Calculated properties

Compound & Space group & System & Functional & Remark & Result \\
\hline
amorphous Zn42Sn31Zr22In5 oxide & - & - & r²SCAN+rVV10 & a learned potential made the glass; this method failed its lab check; its conductivities tend to be low & κ$_{AF}$ at 600 K 0.997 W/(m K) \\
As$_3$Mg$_2$PSn$_2$ & C2 & point defect $\mathrm{Al_{Sn}}$ & HSE06 & - & (0/-) defect level above the top of the valence band 0.04 eV; (0/-) defect level below the bottom of the conduction band 1.44 eV \\
Ti-Cu-Ag compound TiCuAg & I4mm & - & HSE06 & - & electronic DOS in a window of about ±0.2 eV centered on the Fermi energy 0.290 states/eV per atom; spin polarization near the Fermi level 29.71 %; maximum local spin moment 0.582 μ_B \\
Ta3C2 & P-3m1 & - & r²SCAN & - & minimum Ta–C interatomic distance 2.17 Å \\
Cu$_3$O$_4$ (copper oxide) & P4/mnc & - & r²SCAN+U & - & calculated direct gap E$_g$^dir 0.89 eV \\
Cs$_2$GeHgTe$_4$ & I$\bar{4}$2m & - & PBEsol, with HSE06's band energies & - & acoustic phonon contribution to electron resistivity (to the nearest 5%) 20 %; electron momentum relaxation time 18 fs; electron mobility μ$_e$ along the most favorable axis, from full electron–phonon matrix elements 92 cm² V⁻¹ s⁻¹; absolute value of the Seebeck coefficient S at n = 10¹⁸ cm⁻³ (n-type, same model) 370 μV K⁻¹; electron density-of-states effective mass (HSE06) 0.37 mₑ; basal-plane electron mobility (tetragonal, trigonal or hexagonal crystal) 80 cm² V⁻¹ s⁻¹ \\
Sr$_4$As$_2$O (110)/Mg$_3$Sb$_2$ (10$\bar{1}$1) interface & - & - & r²SCAN+rVV10 & - & W$_{sep}$ 1.12 J m-2; shortest nearest-neighbour distance across the interface 2.00 Å; interface dipole (ID) -2.11 eV \\
Zn$_3$Ti$_2$O$_7$ (zinc titanium oxide) & Cmc2$_1$ & - & r²SCAN & - & energy above hull (E$_{hull}$) 68 meV/atom; energy of cohesion 5.23 eV per atom; volumetric mass density 5.49 g/cc \\
Ba$_3$Nb$_2$VO$_9$ (barium niobium vanadium oxide) & P$\bar{3}$m1 & - & r²SCAN+U & - & conduction-band effective mass 0.87 mₑ \\
m-HfO$_2$ & - & $\mathrm{S_{O}}$-$\mathrm{N_{i}}$ pair & PBE0 & S_O–N_i(+8) may not be converged; S_O–N_i can rearrange into a lower defect; the host may rearrange around S_O(+6); S_O(+6) may not be converged; N_i can rearrange into a lower defect; a level of S_O–N_i may be missing & pair binding energy for $\mathrm{S_{O}}^{••••••}$ + $\mathrm{N_{i}}^{••}$ ⇌ ($\mathrm{S_{O}}$–$\mathrm{N_{i}}$)$^{••••••••}$ (positive means attraction) -1.82 eV \\
Zr$_3$NiO (zirconium nickel oxide) & Cmcm & (010) biaxial strain, ε$_∥$ = +1.5%, ε$_⊥$ = 0 & r²SCAN & - & lowest zone-center optical phonon frequency (negative if imaginary) 87.67 cm^-1 \\
Nb-Au-Zn-Ga compound NbAuZnGa & Pmmm & - & r²SCAN & - & magnitude of e²qQ/h at the Zn site 13.0 MHz; highest-frequency Zn NQR line 3.76 MHz; V$_{zz}$(Ga) 11.0 ×10²¹ V/m²; EFG asymmetry parameter η at the Ga site 0.14; magnitude of e²qQ/h at the Ga site 45.6 MHz; highest-frequency Ga NQR line 22.9 MHz \\
Tl$_2$MnPuCl$_8$ (thallium manganese plutonium chloride) & P$\bar{1}$ & - & r²SCAN+U & - & magnetization M 0.75 μ_B/atom \\
Mg-In-Sn compound Mg$_2$In$_3$Sn$_4$ & C2/m & - & r²SCAN & - & spectral width of the hyperbolic regime 0.00 eV; mean interband ε″ (800–2500 nm) 72 \\
Pu$_2$TcH$_6$ (plutonium technetium hydride) & Fm$\bar{3}$m & - & r²SCAN & - & volume 10.8 Å³ per atom \\
Li2Mg2NiPtIn2 & P-4m2 & - & r²SCAN & - & 5p orbital population per In atom (occupied states) 3.0; normalized first moment of the occupied In 5p projected density of states about E$_F$ -2.71 eV \\